First-principles data

With r²SCAN+rVV10, we obtain for triclinic C16H11AgF2N3O2P (P-1) a n(F 2p) per atom summed over filled states of 5.5 and an occupied F 2p band centre relative to the VBM of -6.58 eV.
Calculations on La3Ga3Al2 (Cmcm) with DFT-r2SCAN yield a n(La 5d) per atom summed over filled states of 2.2, a centroid of the occupied La 5d PDOS (E_F = 0) of -1.79 eV, a n(La 4f) per atom summed over filled states of 0.1, a centroid of the occupied La 4f PDOS (E_F = 0) of -1.32 eV, a n(Ga 4s) per atom summed over filled states of 1.1 and a centroid of the occupied Ga 4s PDOS (E_F = 0) of -6.21 eV.
Calculations on monoclinic RbLiSO4 (rubidium lithium sulfate) (P21/c) with DFT-r2SCAN yield a n(Rb 4p) per atom summed over filled states of 6.0, an occupied Rb 4p band centre relative to the VBM of -8.35 eV, a n(S 3p) per atom summed over filled states of 1.2, an occupied S 3p band centre relative to the VBM of -5.81 eV, a n(O 2p) per atom summed over filled states of 5.0 and an occupied O 2p band centre relative to the VBM of -2.48 eV.
Calculations on monoclinic CaAuInGa (C2/m) with DFT-r2SCAN yield a n(Au 5d) per atom summed over filled states of 9.6, a centroid of the occupied Au 5d PDOS (E_F = 0) of -5.15 eV, a n(In 5s) per atom summed over filled states of 1.3, a centroid of the occupied In 5s PDOS (E_F = 0) of -5.77 eV, a n(In 5p) per atom summed over filled states of 2.5 and a centroid of the occupied In 5p PDOS (E_F = 0) of -2.96 eV.
Calculations on tetragonal Cs3Ca2I2Br5 (I4/mmm) with r²SCAN+rVV10 yield a n(Cs 5p) per atom summed over filled states of 6.0, an occupied Cs 5p band centre relative to the VBM of -6.82 eV, a n(I 5p) per atom summed over filled states of 5.7, an occupied I 5p band centre relative to the VBM of -0.37 eV, a n(Br 4p) per atom summed over filled states of 5.8 and an occupied Br 4p band centre relative to the VBM of -1.52 eV.
Calculations on rhombohedral Y6MoO12 (R-3) with DFT-r2SCAN yield a n(Y 4d) per atom summed over filled states of 1.2, an occupied Y 4d band centre relative to the VBM of -2.18 eV, a n(Mo 4d) per atom summed over filled states of 3.3, an occupied Mo 4d band centre relative to the VBM of -4.33 eV, a n(O 2p) per atom summed over filled states of 4.9 and an occupied O 2p band centre relative to the VBM of -1.74 eV.
Calculations on monoclinic Sc8Cu2Al (C2/m) with DFT-r2SCAN yield a n(Sc 3d) per atom summed over filled states of 1.9, a centroid of the occupied Sc 3d PDOS (E_F = 0) of -1.13 eV, a n(Cu 3d) per atom summed over filled states of 9.7, a centroid of the occupied Cu 3d PDOS (E_F = 0) of -3.33 eV, a n(Al 3p) per atom summed over filled states of 2.7 and a centroid of the occupied Al 3p PDOS (E_F = 0) of -2.17 eV.
With DFT-r2SCAN, we obtain for Ca3La2PuN6 (C2/m) a n(La 5d) per atom summed over filled states of 1.5, an occupied La 5d band centre relative to the VBM of -2.31 eV, a n(La 4f) per atom summed over filled states of 0.2, an occupied La 4f band centre relative to the VBM of -1.69 eV, a n(Pu 6d) per atom summed over filled states of 1.9 and an occupied Pu 6d band centre relative to the VBM of -2.82 eV.
Calculations on monoclinic HfZrTiNi2Pd2As4 (Pm) with DFT-r2SCAN yield a n(Hf 5d) per atom summed over filled states of 3.1, a centroid of the occupied Hf 5d PDOS (E_F = 0) of -3.24 eV, a n(Zr 4d) per atom summed over filled states of 3.2, a centroid of the occupied Zr 4d PDOS (E_F = 0) of -3.06 eV, a n(Ti 3d) per atom summed over filled states of 2.9 and a centroid of the occupied Ti 3d PDOS (E_F = 0) of -2.20 eV.
Calculations on orthorhombic SrCa2Pd (Pnma) with DFT-r2SCAN yield a n(Pd 4d) per atom summed over filled states of 9.7 and a centroid of the occupied Pd 4d PDOS (E_F = 0) of -2.89 eV.
Calculations on monoclinic V2Cr4Ge3C3 (C2/c) with DFT-r2SCAN yield a n(Ge 4p) per atom summed over filled states of 2.8, a centroid of the occupied Ge 4p PDOS (E_F = 0) of -3.99 eV, a n(C 2p) per atom summed over filled states of 3.3 and a centroid of the occupied C 2p PDOS (E_F = 0) of -4.82 eV.
Calculations on MgCoGe2 (Cmcm) with DFT-r2SCAN yield a n(Co 3d) per atom summed over filled states of 8.1, a centroid of the occupied Co 3d PDOS (E_F = 0) of -1.83 eV, a n(Ge 4s) per atom summed over filled states of 1.5, a centroid of the occupied Ge 4s PDOS (E_F = 0) of -8.88 eV, a n(Ge 4p) per atom summed over filled states of 3.1 and a centroid of the occupied Ge 4p PDOS (E_F = 0) of -3.97 eV.
With DFT-r2SCAN, we obtain for monoclinic Ba2AcIrO6 (C2/m) a n(Ir 5d) per atom summed over filled states of 6.2, an occupied Ir 5d band centre relative to the VBM of -4.57 eV, a n(O 2p) per atom summed over filled states of 4.9 and an occupied O 2p band centre relative to the VBM of -3.39 eV.
Calculations on tetragonal Ba2FeInO6 (P4/mmm) with r²SCAN+U yield a n(In 5p) per atom summed over filled states of 0.7, a centroid of the occupied In 5p PDOS (E_F = 0) of -3.41 eV, a n(O 2p) per atom summed over filled states of 5.1 and a centroid of the occupied O 2p PDOS (E_F = 0) of -1.78 eV.
With DFT-r2SCAN, we obtain for tetragonal Ra3Tc2O7 (I4/mmm) a n(Tc 4d) per atom summed over filled states of 4.9, an occupied Tc 4d band centre relative to the VBM of -3.46 eV, a n(O 2p) per atom summed over filled states of 5.1 and an occupied O 2p band centre relative to the VBM of -3.46 eV.
With DFT-r2SCAN, we obtain for tetragonal RuIr2 (I4/mmm) a n(Ru 4d) per atom summed over filled states of 7.1, a centroid of the occupied Ru 4d PDOS (E_F = 0) of -3.39 eV, a n(Ir 5d) per atom summed over filled states of 7.8 and a centroid of the occupied Ir 5d PDOS (E_F = 0) of -3.86 eV.
Calculations on rhombohedral RbTl(SeO4)2 (R-3) with DFT-r2SCAN yield a n(Se 4p) per atom summed over filled states of 1.4, an occupied Se 4p band centre relative to the VBM of -4.94 eV, a n(O 2p) per atom summed over filled states of 4.9 and an occupied O 2p band centre relative to the VBM of -1.95 eV.
With r²SCAN+rVV10, we obtain for orthorhombic RaLaCuS3 (Cmcm) a n(La 5d) per atom summed over filled states of 1.9, a n(La 4f) per atom summed over filled states of 0.2, an occupied La 4f band centre relative to the VBM of -1.43 eV, a n(Cu 3d) per atom summed over filled states of 9.8, an occupied Cu 3d band centre relative to the VBM of -1.46 eV and a n(S 3p) per atom summed over filled states of 5.0.
Calculations on monoclinic Ba2AgUO6 (C2/m) with DFT-r2SCAN yield a n(U 5f) per atom summed over filled states of 2.5, an occupied U 5f band centre relative to the VBM of -2.57 eV, a n(O 2p) per atom summed over filled states of 4.9 and an occupied O 2p band centre relative to the VBM of -2.75 eV.
With DFT-r2SCAN, we obtain for full-Heusler Rh2FeSn (Fm-3m) a n(Sn 5p) per atom summed over filled states of 2.8 and a centroid of the occupied Sn 5p PDOS (E_F = 0) of -4.68 eV.
Calculations on triclinic C8H7N3O2 (P-1) with r²SCAN+rVV10 yield a n(N 2p) per atom summed over filled states of 3.2 and an occupied N 2p band centre relative to the VBM of -4.26 eV.
Calculations on tetragonal La2MgPd4As3 (P-4m2) with DFT-r2SCAN yield a n(La 5d) per atom summed over filled states of 2.1, a centroid of the occupied La 5d PDOS (E_F = 0) of -2.56 eV, a n(La 4f) per atom summed over filled states of 0.2, a centroid of the occupied La 4f PDOS (E_F = 0) of -2.02 eV, a n(Pd 4d) per atom summed over filled states of 9.3 and a centroid of the occupied Pd 4d PDOS (E_F = 0) of -3.35 eV.
Calculations on orthorhombic TiGaAl4 (Cmc21) with DFT-r2SCAN yield a n(Ti 3d) per atom summed over filled states of 3.1, a centroid of the occupied Ti 3d PDOS (E_F = 0) of -1.58 eV, a n(Ga 4s) per atom summed over filled states of 1.1, a centroid of the occupied Ga 4s PDOS (E_F = 0) of -6.52 eV, a n(Ga 4p) per atom summed over filled states of 2.3 and a centroid of the occupied Ga 4p PDOS (E_F = 0) of -3.83 eV.
With DFT-r2SCAN, we obtain for tetragonal Zn2Ga2Bi (I4/mmm) a n(Bi 6s) per atom summed over filled states of 1.9, a centroid of the occupied Bi 6s PDOS (E_F = 0) of -10.85 eV, a n(Bi 6p) per atom summed over filled states of 3.4 and a centroid of the occupied Bi 6p PDOS (E_F = 0) of -2.92 eV.
With DFT-r2SCAN, we obtain for orthorhombic TbNiGa4 (Cmcm) a n(Tb 5d) per atom summed over filled states of 2.3, a centroid of the occupied Tb 5d PDOS (E_F = 0) of -2.94 eV, a n(Ni 3d) per atom summed over filled states of 8.9, a centroid of the occupied Ni 3d PDOS (E_F = 0) of -2.42 eV, a n(Ga 4s) per atom summed over filled states of 1.1 and a centroid of the occupied Ga 4s PDOS (E_F = 0) of -6.65 eV.
Calculations on hexagonal TmNi4B (P6/mmm) with DFT-r2SCAN yield a n(Tm 5d) per atom summed over filled states of 2.2, a centroid of the occupied Tm 5d PDOS (E_F = 0) of -3.09 eV, a n(Ni 3d) per atom summed over filled states of 8.8, a centroid of the occupied Ni 3d PDOS (E_F = 0) of -2.20 eV, a n(B 2p) per atom summed over filled states of 2.7 and a centroid of the occupied B 2p PDOS (E_F = 0) of -4.62 eV.
Calculations on orthorhombic Te2SO4F6 (P212121) with DFT-r2SCAN yield a n(Te 5s) per atom summed over filled states of 1.6, an occupied Te 5s band centre relative to the VBM of -8.11 eV, a n(Te 5p) per atom summed over filled states of 1.5, an occupied Te 5p band centre relative to the VBM of -5.11 eV, a n(S 3p) per atom summed over filled states of 1.2 and an occupied S 3p band centre relative to the VBM of -6.02 eV.
With r²SCAN+rVV10, we obtain for monoclinic GeSi2Se6 (C2/c) a n(Ge 4s) per atom summed over filled states of 1.3, an occupied Ge 4s band centre relative to the VBM of -9.58 eV, a n(Ge 4p) per atom summed over filled states of 2.2, a n(Si 3p) per atom summed over filled states of 2.3, a n(Se 4p) per atom summed over filled states of 4.4 and an occupied Se 4p band centre relative to the VBM of -2.50 eV.
Calculations on monoclinic Mn3Cr3Sb2O16 (Cm) with r²SCAN+U yield a n(Sb 5p) per atom summed over filled states of 1.0, an occupied Sb 5p band centre relative to the VBM of -5.70 eV, a n(O 2p) per atom summed over filled states of 4.9 and an occupied O 2p band centre relative to the VBM of -3.61 eV.
With r²SCAN+rVV10, we obtain for Sr6PdSb2 (P-62m) a n(Pd 4d) per atom summed over filled states of 9.7, a centroid of the occupied Pd 4d PDOS (E_F = 0) of -2.66 eV, a n(Sb 5s) per atom summed over filled states of 1.8, a centroid of the occupied Sb 5s PDOS (E_F = 0) of -9.30 eV, a n(Sb 5p) per atom summed over filled states of 5.0 and a centroid of the occupied Sb 5p PDOS (E_F = 0) of -2.48 eV.
Calculations on triclinic C8H6N6O5 (P-1) with r²SCAN+rVV10 yield a n(N 2p) per atom summed over filled states of 2.8 and an occupied N 2p band centre relative to the VBM of -4.79 eV.
With DFT-r2SCAN, we obtain for monoclinic TlHSO4 (P21/m) a n(S 3p) per atom summed over filled states of 1.3, an occupied S 3p band centre relative to the VBM of -6.15 eV, a n(O 2p) per atom summed over filled states of 4.8 and an occupied O 2p band centre relative to the VBM of -2.93 eV.